Calculated properties

r2SCAN run on La-Cu-In compound LaCuIn [P6̄2m] finished: energy above hull = 0.0 meV/atom, cohesive energy = 3.87 eV/atom, states at Fermi level = 0.55 per eV per atom, unenhanced Sommerfeld coefficient = 3.90 mJ/(mol K²), density = 7.47 g/cm³
r2SCAN run on Mn2TaAl [P4/mmm] finished: energy above hull = 82 meV/atom, cohesive energy = 4.66 eV/atom, states at Fermi level = 0.59 per eV per atom, unenhanced Sommerfeld coefficient = 5.52 mJ/(mol K²), density = 8.88 g/cm³, formation energy with spin-orbit coupling = -0.163 eV/atom
r2SCAN run on Co-Ni-Pt compound Co₄Ni₄Pt₅ [I4/m] finished: energy above hull = 46 meV/atom, cohesive energy = 5.15 eV/atom, states at Fermi level = 0.66 per eV per atom, unenhanced Sommerfeld coefficient = 20.3 mJ/(mol K²), density = 14.53 g/cm³, formation energy with spin-orbit coupling = -0.075 eV/atom
r2SCAN run on CaNiGeN [P4/nmm] finished: energy above hull = 0.0 meV/atom, cohesive energy = 4.59 eV/atom, states at Fermi level = 0.26 per eV per atom, unenhanced Sommerfeld coefficient = 2.40 mJ/(mol K²), density = 5.23 g/cm³